First-principles data

| crystal | symmetry | theory | remark | unit cell volume [Å³] | number of formula units Z |
|---|---|---|---|---|---|
| Hf3VN4 | Pm-3m, #221 | r2SCAN | not the ground state | 89.58 | 1 |